Crystal	Space group	Functional	Remark	Magnetic moment per formula unit [μB]
Cu9Mn2Sb	P4/mmm, tetragonal	DFT (r2SCAN)	another spin order may be lower	8.86
Hf8BN7	Fm-3m	DFT (r2SCAN)	-	0.00